Task: estimate the PET-OMat-S (machine-learned potential) result for WCoN2 in No. 186 (remark: not the ground state).
Answer: wavenumber of the lowest-lying optical phonon at the Brillouin zone centre (negative if imaginary) 48.45 cm⁻¹

Task: estimate the r2SCAN result for SnGa6Ag in No. 2.
Answer: abs. cross section per particle volume (small sphere in water, 400–700 nm) 5.6 μm²/μm³ and abs. cross section per particle volume (small sphere in water, 700–1350 nm) 1.7 μm²/μm³

Task: estimate the r2SCAN result for MnZrB4 in No. 55.
Answer: bulk modulus B 227 GPa

Q: What does r2SCAN give for the FeTaP(112) surface in No. 62 (ISPIN = 1)?
A: The specific surface energy is 2.44 J/m².

Task: estimate the HSE06 result for Cu2C2N3H2Cl2 in Imma.
Answer: calculated minimum direct band gap 1.40 eV

Task: estimate the r²SCAN+rVV10 with HSE06 band edges result for gallium-site neodymium in GaPoBr in No. 14 (at the chemical potential limit most favorable to the defect).
Answer: formation energy (charge +2, Fermi level at VBM) 2.18 eV, formation energy (charge +1, Fermi level at VBM) 1.82 eV and formation energy (charge 0, Fermi level at VBM) 2.04 eV

Task: estimate the r²SCAN+rVV10 result for Ga2InAs3 in No. 9.
Answer: formation energy from the elements -0.40 eV atom⁻¹

Q: What does r²SCAN+rVV10 with HSE06 band edges give for magnesium-site chromium in ordered Mg0.25Cd0.75Te in No. 38 (at the chemical potential limit most favorable to the defect)?
A: The defect formation energy at mid-gap is 0.91 eV.

Q: What does r2SCAN give for lithium ytterbium tetraphosphate in No. 15 (600 K)?
A: The median mean free path of heat-carrying phonons is 6.0 nm, the v_median of heat-carrying phonons is 2.8 km/s and the median relaxation time of heat-carrying phonons is 2.2 ps.

Task: estimate the r²SCAN+rVV10 result for TiRb2Se2S in No. 2.
Answer: single-crystal elastic constant C45 0.2 GPa, single-crystal elastic constant C46 0.3 GPa and single-crystal elastic constant C56 -0.9 GPa

Task: estimate the r²SCAN + SOC result for Sn5CaTe6 in No. 12 (remark: The undoped crystal's own electrons and holes change the coefficient by 10 μV/K or more up to 10¹⁸ per cm³ at 600 K and up to 10¹⁹ at 900 K, and the second set's often at heavier doping and lower temperature too. Those values hang on the gap, and on giving electrons and holes the same relaxation time. r2SCAN usually makes a gap too narrow. HSE06 gives these bands a gap of 0.51 eV).
Answer: intrinsic Seebeck coefficient at 300 K with DOS scattering 234 uV/K, intrinsic Seebeck coefficient at 600 K with DOS scattering 165 uV/K and intrinsic Seebeck coefficient at 900 K with DOS scattering 113 uV/K

Q: What does r2SCAN give for CsB12N15 in No. 1?
A: The net magnetization is 0.00 μB per atom.

Q: What does r2SCAN give for NiAsTe in No. 198?
A: The density is 7.70 g/cm^3, the E_compound − E_competing phases is 62 meV per atom, the atomisation energy per atom is 3.45 eV atom⁻¹ and the N(E_F) is 0.48 per eV per atom.

Task: estimate the r2SCAN result for MoAs in P-6m2 (-2% uniaxial strain along [0001]).
Answer: volume per atom 16.1 Å3/atom

Q: What does r2SCAN give for Ga3AuSc2 in No. 25?
A: The single-crystal elastic constant C11 is 120 GPa, the single-crystal elastic constant C12 is 62.1 GPa, the single-crystal elastic constant C13 is 60.2 GPa, the single-crystal elastic constant C22 is 188 GPa, the single-crystal elastic constant C23 is 84.3 GPa and the single-crystal elastic constant C33 is 210 GPa.

Q: What does r²SCAN+U+rVV10 give for CrTl2K2Cl6 in No. 12?
A: The Cr spin moment magnitude (with SOC) is 3.47 μB and the net spin moment μ_S from a spin-orbit calculation is 4.00 μB per formula unit.

Q: What does r2SCAN give for Au3GdO6 in No. 88?
A: The shear modulus G is 45 GPa and the Young's modulus E is 117 GPa.

Q: What does r²SCAN+U give for TiLuO3 in No. 9?
A: The shear modulus G is 82.3 GPa, the Young's modulus E is 212 GPa, the Poisson's ratio is 0.29, the density is 7.36 g/cm^3, the hydrostatic bulk modulus is 165 GPa and the universal elastic anisotropy index is 0.17.

Q: What does r2SCAN give for the (11-22) surface of Cr2B9P13 in P3m1 (no spin) (remark: may be polar)?
A: The specific surface energy is 1.98 J/m².

Q: What does r2SCAN give for the CdS (0001)/Zr2Ni interface?
A: The interface energy per unit area is -1.17 J/m².

Task: estimate the r2SCAN result for CuInO5P in No. 62.
Answer: shear modulus G 54.7 GPa, Young's modulus E 146 GPa, Poisson's ratio 0.33, density 5.07 g/cm^3, hydrostatic bulk modulus 142 GPa and universal elastic anisotropy index 0.46

Q: What does r²SCAN+rVV10 give for AgTaO7Se2 in No. 63?
A: The ⟨V_Bader⟩(Ag) is 19.8 Å3, the ⟨V_Bader⟩(Ta) is 9.0 Å3, the ⟨V_Bader⟩(Se) is 13.2 Å3 and the ⟨V_Bader⟩(O) is 13.7 Å3.

Task: estimate the PBEsol result for 15R-silicon carbide in No. 160 (uniaxially strained by +1.6% along [1-100], zero transverse strain).
Answer: average electron effective mass 0.34 m₀
In experiments on unstrained SiC (15R, R3m), the electron mass is 1 m_e.

Task: estimate the r²SCAN + SOC result for AgPt9Cr2 in No. 123.
Answer: Cr orbital magnetic moment (spin quantization axis along c) 0.092 μB and Cr orbital moment for magnetization along [110] 0.098 μB

Q: What does r²SCAN + SOC give for CB electrons in VNa3OS3 in No. 36 (remark: The electrons are so heavy that they may hop rather than move in bands, which the calculation assumes)?
A: The maximum power factor divided by relaxation time at 300 K is 9.4 ×10¹⁰ W/(m K² s), the maximum power factor divided by relaxation time at 600 K is 9.9 ×10¹⁰ W/(m K² s) and the maximum power factor divided by relaxation time at 900 K is 8.7 ×10¹⁰ W/(m K² s).

Task: estimate the r2SCAN result for Ga4Ru5Ti in No. 123.
Answer: plasma frequency 5.58 eV, square root of the mean-square Fermi velocity 4.66 ×10⁵ m/s, ρ_0λ product 8.79 ×10⁻¹⁶ Ω m², smallest principal plasma frequency 4.00 eV, maximum Drude plasma frequency 6.22 eV and best-axis ρλ 7.33 ×10⁻¹⁶ Ω m²

Task: estimate the SevenNet-l3i5 (machine-learned potential) result for PtCo2Ti in No. 123 ((001) plane strained biaxially by -2.25%).
Answer: wavenumber of the lowest-lying optical phonon at the Brillouin zone centre (negative if imaginary) -47.91 cm⁻¹

Q: What does r2SCAN give for silver sulfide iodide in No. 146 (remark: signs depend on the cell's orientation)?
A: The EO coefficient r11 is 1.73 pm/V, the EO coefficient r33 is -1.42 pm/V, the EO coefficient r51 is 0.84 pm/V, the EO coefficient r22 is 0.80 pm/V, the EO coefficient r13 is -0.37 pm/V and the EO coefficient r41 is 0.31 pm/V.

Task: estimate the r2SCAN result for RuCoSb4 in No. 10.
Answer: formation energy from the elements -0.17 eV atom⁻¹

Q: What does r²SCAN+rVV10 give for Ba2PdSn in R3m?
A: The minimum Pd–Sn interatomic distance is 2.73 Å, the minimum Ba–Pd interatomic distance is 3.46 Å and the minimum Ba–Sn interatomic distance is 3.46 Å.

Task: estimate the B3LYP result for NaCl-type strontium selenide.
Answer: lattice parameter a 6.350 Å
Experiment gives it a = 6.246 Å (rock salt).

Q: What does r2SCAN give for InAg4Y5 in No. 123?
A: The width of the hyperbolic frequency range is 0.00 eV and the average imaginary part of the interband relative permittivity (800–2500 nm) is 27.